Computed values

RbF·H₂O [Pnma] | r²SCAN | b-axis hole mass mh,b 10 mₑ | hole effective mass along the c axis 28 mₑ | mh* (∥ a) 28 mₑ
Sm(HCO2)3 [R3m] | r²SCAN | in-plane (ab) hole effective mass 48 mₑ | hole effective mass along the c axis 0.75 mₑ
CsLiMnCl₄ [P2₁/m] | r2SCAN+U+rVV10 | b-axis hole mass mh,b 0.97 mₑ | mh* (∥ a) 25 mₑ
Ni₃PtO₂(BO₃)₂ [C2/m] | r2SCAN+U | mh* at 17° from [101] 3.4 mₑ | b-axis hole mass mh,b 11 mₑ | hole effective mass at 33° from the c axis 15 mₑ
CsKPbF₆ [P312] | r²SCAN | in-plane (ab) hole effective mass 17 mₑ | hole effective mass along the c axis 8.9 mₑ
SmHIBr [R3m] | r2SCAN+rVV10 | in-plane (ab) hole effective mass 0.92 mₑ | hole effective mass along the c axis 1.5 mₑ
KZn2Cl5 [P21/m] | r2SCAN+rVV10 | effective hole mass along a direction tilted 6° from the normal to the a–b plane 3.4 mₑ | mh at 6° to [100] 6.6 mₑ | b-axis hole mass mh,b 29 mₑ
MgAlO(PO₄) [P2₁/c] | r²SCAN | hole effective mass at 11° from the c axis 3.3 mₑ | hole effective mass at 11 degrees from the direction perpendicular to the bc plane 7.9 mₑ | b-axis hole mass mh,b 23 mₑ
TlV3O6(SeO3)2 [P63] | r²SCAN | in-plane (ab) hole effective mass 2.8 mₑ
benitoite-type KCdP₃O₉ | r²SCAN | in-plane (ab) hole effective mass 8.4 mₑ | hole effective mass along the c axis 2.5 mₑ
CuSiAsS [R3m] | r²SCAN | in-plane (ab) hole effective mass 0.45 mₑ | hole effective mass along the c axis 1.4 mₑ
CsTlAs [C2/m] | r2SCAN+rVV10 | hole effective mass at 11° from the c axis 0.22 mₑ | b-axis hole mass mh,b 0.66 mₑ | hole effective mass at 11 degrees from the direction perpendicular to the bc plane 4.2 mₑ
Rb₃Tl₂AgCl₆ [C2/m] | r2SCAN+rVV10 | mh at 8° to [100] 19 mₑ | effective hole mass along a direction tilted 8° from the normal to the a–b plane 28 mₑ | b-axis hole mass mh,b 41 mₑ
HgGe₂Br₄ [Cm] | r2SCAN+rVV10 | mh at 2° to [100] 0.94 mₑ | effective hole mass along a direction tilted 2° from the normal to the a–b plane 3.4 mₑ | b-axis hole mass mh,b 4.4 mₑ
C₂₈H₃₄N₄O₂ [P-1] | r2SCAN+rVV10 | mh* at 5° from [01−1] 2.7 mₑ | hole effective mass at 28 degrees from the direction perpendicular to the bc plane 6.7 mₑ | mh* at 10° from [1−1−1] 15 mₑ
Cs2MnVSe4 [Fddd] | r2SCAN+rVV10 | mh* (∥ a) 1.2 mₑ | hole effective mass along the c axis 44 mₑ